Computed values

barium tetragermanate-type BaSi4O9 (space group P321), point defect Si_i, under the most favorable growth conditions for the defect by r2SCAN with HSE06 band edges -> formation energy at the VBM for charge state +4 -10.19 eV, formation energy at the VBM for charge state +3 -6.35 eV, formation energy at the VBM for charge state +2 -2.40 eV, formation energy at the VBM for charge state +1 2.19 eV, formation energy at the VBM for charge state 0 6.31 eV, formation energy at the VBM for charge state -1 11.20 eV
BaZn3V2O8(OH)2 (space group R-3m), Mn on Zn's site, in the growth that favours it most by r2SCAN with HSE06 band edges (remark: further charges may be stable; By its imaginary polar vibration the perfect crystal would distort at 0 K, and these numbers are for the undistorted form) -> formation energy at the VBM for charge state +2 -4.40 eV, formation energy at the VBM for charge state +1 -2.52 eV, formation energy at the VBM for charge state -1 4.98 eV
Ti2PbO6 (space group C2/m), point defect Cl_O, 4i site at (0.35, 0, 0.89), in equilibrium with the host's decomposition products by r2SCAN with HSE06 band edges (remark: further charges may be stable) -> formation energy at the VBM for charge state 0 2.04 eV
tetragonal rutile SnO2, point defect P_O, under the most favorable growth conditions for the defect by r2SCAN with HSE06 band edges (remark: further charges may be stable) -> formation energy at the VBM for charge state +1 3.27 eV, formation energy at the VBM for charge state 0 5.96 eV, formation energy at the VBM for charge state -1 8.97 eV